{"formula": "Zr2S", "sg": "Pnnm", "xc": "r2SCAN meta-GGA", "rms displacement along one axis at 0 K (Zr) [Å]": 0.035, "rms displacement along one axis at 0 K (S) [Å]": 0.046}
{"formula": "uvarovite garnet Ca3Cr2Si3O12", "xc": "r2SCAN+U", "rms displacement along one axis at 0 K (Ca) [Å]": 0.045, "rms displacement along one axis at 0 K (Cr) [Å]": 0.035, "rms displacement along one axis at 0 K (Si) [Å]": 0.039, "rms displacement along one axis at 0 K (O) [Å]": 0.051}
{"formula": "half-Heusler YAuSn", "xc": "r2SCAN meta-GGA", "rms displacement along one axis at 0 K (Y) [Å]": 0.038, "rms displacement along one axis at 0 K (Au) [Å]": 0.033, "rms displacement along one axis at 0 K (Sn) [Å]": 0.036}
{"formula": "SrZnO2", "sg": "Pnma", "xc": "r2SCAN meta-GGA", "rms displacement along one axis at 0 K (Sr) [Å]": 0.039, "rms displacement along one axis at 0 K (Zn) [Å]": 0.041, "rms displacement along one axis at 0 K (O) [Å]": 0.059}
{"formula": "YO", "sg": "R-3m", "xc": "r2SCAN meta-GGA", "rms displacement along one axis at 0 K (Y) [Å]": 0.037, "rms displacement along one axis at 0 K (O) [Å]": 0.057}
{"formula": "spinel MnCr2O4", "xc": "r2SCAN+U", "rms displacement along one axis at 0 K (Mn) [Å]": 0.041, "rms displacement along one axis at 0 K (Cr) [Å]": 0.035, "rms displacement along one axis at 0 K (O) [Å]": 0.051}
{"formula": "SrSnGeO5", "sg": "C2/c", "xc": "r2SCAN meta-GGA", "rms displacement along one axis at 0 K (Sr) [Å]": 0.044, "rms displacement along one axis at 0 K (Sn) [Å]": 0.031, "rms displacement along one axis at 0 K (Ge) [Å]": 0.034, "rms displacement along one axis at 0 K (O) [Å]": 0.057}
{"formula": "TiFeAs", "sg": "P-62m", "xc": "r2SCAN meta-GGA", "rms displacement along one axis at 0 K (Ti) [Å]": 0.042, "rms displacement along one axis at 0 K (Fe) [Å]": 0.042, "rms displacement along one axis at 0 K (As) [Å]": 0.036}
{"formula": "Zr2Ni2InBi", "sg": "I-42d", "xc": "r2SCAN meta-GGA", "rms displacement along one axis at 0 K (Zr) [Å]": 0.035, "rms displacement along one axis at 0 K (Ni) [Å]": 0.040, "rms displacement along one axis at 0 K (In) [Å]": 0.035, "rms displacement along one axis at 0 K (Bi) [Å]": 0.029}
{"formula": "MgFeP4O12", "sg": "C2/c", "xc": "r2SCAN+U", "rms displacement along one axis at 0 K (Mg) [Å]": 0.051, "rms displacement along one axis at 0 K (Fe) [Å]": 0.042, "rms displacement along one axis at 0 K (P) [Å]": 0.041, "rms displacement along one axis at 0 K (O) [Å]": 0.060}
{"formula": "KMgP", "sg": "P4/nmm", "xc": "r2SCAN meta-GGA", "rms displacement along one axis at 0 K (K) [Å]": 0.064, "rms displacement along one axis at 0 K (Mg) [Å]": 0.057, "rms displacement along one axis at 0 K (P) [Å]": 0.053}
{"formula": "Tl2CrO4", "sg": "C2/m", "xc": "r2SCAN meta-GGA", "rms displacement along one axis at 0 K (Tl) [Å]": 0.048, "rms displacement along one axis at 0 K (Cr) [Å]": 0.048, "rms displacement along one axis at 0 K (O) [Å]": 0.077}
{"formula": "olivine-type Ca2GeO4", "xc": "r2SCAN meta-GGA", "rms displacement along one axis at 0 K (Ca) [Å]": 0.047, "rms displacement along one axis at 0 K (Ge) [Å]": 0.036, "rms displacement along one axis at 0 K (O) [Å]": 0.057}
{"formula": "Sc3MgO", "sg": "Pm-3m", "xc": "r2SCAN meta-GGA", "rms displacement along one axis at 0 K (Sc) [Å]": 0.046, "rms displacement along one axis at 0 K (Mg) [Å]": 0.054, "rms displacement along one axis at 0 K (O) [Å]": 0.057}
{"formula": "ordered inverse spinel Mn2TiO4", "xc": "r2SCAN+U", "rms displacement along one axis at 0 K (Mn) [Å]": 0.044, "rms displacement along one axis at 0 K (Ti) [Å]": 0.041, "rms displacement along one axis at 0 K (O) [Å]": 0.055}
{"formula": "Y5Al3C4", "sg": "P4/mbm", "xc": "r2SCAN meta-GGA", "rms displacement along one axis at 0 K (Y) [Å]": 0.036, "rms displacement along one axis at 0 K (Al) [Å]": 0.052, "rms displacement along one axis at 0 K (C) [Å]": 0.058}
{"formula": "KCdZn2(BO3)2F", "sg": "P-31c", "xc": "r2SCAN meta-GGA", "rms displacement along one axis at 0 K (K) [Å]": 0.064, "rms displacement along one axis at 0 K (Cd) [Å]": 0.038, "rms displacement along one axis at 0 K (Zn) [Å]": 0.043, "rms displacement along one axis at 0 K (B) [Å]": 0.054, "rms displacement along one axis at 0 K (O) [Å]": 0.061, "rms displacement along one axis at 0 K (F) [Å]": 0.079}
{"formula": "Cu2MgSe2", "sg": "R-3m", "xc": "r2SCAN meta-GGA", "rms displacement along one axis at 0 K (Cu) [Å]": 0.057, "rms displacement along one axis at 0 K (Mg) [Å]": 0.062, "rms displacement along one axis at 0 K (Se) [Å]": 0.042}
{"formula": "In7Te10", "sg": "R32", "xc": "r2SCAN+rVV10", "rms displacement along one axis at 0 K (In) [Å]": 0.045, "rms displacement along one axis at 0 K (Te) [Å]": 0.045}
{"formula": "CsRbWS4", "sg": "P21/m", "xc": "r2SCAN+rVV10", "rms displacement along one axis at 0 K (Cs) [Å]": 0.052, "rms displacement along one axis at 0 K (Rb) [Å]": 0.056, "rms displacement along one axis at 0 K (W) [Å]": 0.038, "rms displacement along one axis at 0 K (S) [Å]": 0.065}
{"formula": "Sc2Se3", "sg": "Fddd", "xc": "r2SCAN meta-GGA", "rms displacement along one axis at 0 K (Sc) [Å]": 0.048, "rms displacement along one axis at 0 K (Se) [Å]": 0.042}
{"formula": "K2PbCu(NO2)6", "sg": "Fmmm", "xc": "r2SCAN meta-GGA", "rms displacement along one axis at 0 K (K) [Å]": 0.082, "rms displacement along one axis at 0 K (Pb) [Å]": 0.037, "rms displacement along one axis at 0 K (Cu) [Å]": 0.047, "rms displacement along one axis at 0 K (N) [Å]": 0.067, "rms displacement along one axis at 0 K (O) [Å]": 0.080}
{"formula": "TlBS2", "sg": "R-3m", "xc": "r2SCAN meta-GGA", "rms displacement along one axis at 0 K (Tl) [Å]": 0.048, "rms displacement along one axis at 0 K (B) [Å]": 0.060, "rms displacement along one axis at 0 K (S) [Å]": 0.053}
{"formula": "Ba3BiO", "sg": "Pm-3m", "xc": "r2SCAN+rVV10", "rms displacement along one axis at 0 K (Ba) [Å]": 0.043, "rms displacement along one axis at 0 K (Bi) [Å]": 0.038, "rms displacement along one axis at 0 K (O) [Å]": 0.068}